formula  symmetry  functional  result
BaAl2Si2O8  P-3  rigid-ion Morse (force field)  volume of the conventional unit cell (Z = 1) 186.2 Å³
Zr2TiN  #71  r²SCAN  unit cell volume (8 atoms) 135.4 Å³
Ag3NpO4  Fmmm  GGA-PBEsol  conventional cell volume (Z = 8) 908.7 Å³
CmO(OH)  #11  r²SCAN  unit cell volume 98.32 Å³; number of atoms in the cell 8; volume per atom 12.29 Å³
NbPt4  #87  r²SCAN  volume of the unit cell 156.1 Å³; number of atoms in the cell 10
LiSbS2  #62  BEEF-vdW  unit cell volume 369.0 Å³; number of formula units Z 4
Hf3Pb  #139  r²SCAN  conventional cell volume (8 atoms) 178.0 Å³
TiIrBi  F-43m  r²SCAN  volume of the conventional unit cell 246.1 Å³; number of atoms in the cell 12
zinc-blende gallium nitride  -  revTPSS  conventional cell volume 92.08 Å³; number of atoms in the cell 8
Bi2GeO5  #36  r²SCAN  cell volume V 469.0 Å³; number of formula units Z 4
Cu2Si2AsP3  C2  r²SCAN  unit cell volume 292.6 Å³; number of formula units Z 2
Ta2WGe6  #21  DFT-LDA  volume of the conventional unit cell (Z = 2) 273.4 Å³